{"formula": "Na3CrP2O8", "sg": "C2/c", "xc": "r2SCAN", "remark": "another spin order may be lower", "net magnetic moment [μB per formula unit]": 3.00}
{"formula": "Zr2MnNi3", "sg": "P63/mmc", "xc": "r2SCAN", "net magnetic moment [μB per formula unit]": 0.00}
{"formula": "MgNiF6", "sg": "R-3, no. 148", "xc": "r2SCAN", "net magnetic moment [μB per formula unit]": 0.00}
{"formula": "Lu2RhIr", "sg": "Fm-3m", "xc": "LDA", "net magnetic moment [μB per formula unit]": 0.00}
{"formula": "Tm2Ir3Cu", "sg": "R-3m, no. 166", "xc": "PBEsol", "remark": "4f moments left out", "net magnetic moment [μB per formula unit]": 0.00}
{"formula": "PrSCl", "sg": "P4/nmm", "xc": "r2SCAN", "remark": "another spin order may be lower", "net magnetic moment [μB per formula unit]": 2.00}
{"formula": "Bi6CoO8(SO4)2", "sg": "C2, no. 5", "xc": "r2SCAN+U", "net magnetic moment [μB per formula unit]": 3.0}
{"formula": "Na2MgC4", "sg": "I-42d, no. 122", "xc": "r2SCAN", "net magnetic moment [μB per formula unit]": 0.00}
{"formula": "B2 ZrRh", "xc": "r2SCAN", "net magnetic moment [μB per formula unit]": 0.00}
{"formula": "ZrWCoSi2", "sg": "I-4m2", "xc": "r2SCAN+rVV10", "remark": "another spin order may be lower", "net magnetic moment [μB per formula unit]": 2.13}
{"formula": "Cu3TiSe4", "sg": "P-43m, no. 215", "xc": "r2SCAN", "net magnetic moment [μB per formula unit]": 0.00}
{"formula": "Nb5Si3", "sg": "I4/mcm", "xc": "r2SCAN", "net magnetic moment [μB per formula unit]": 0.00}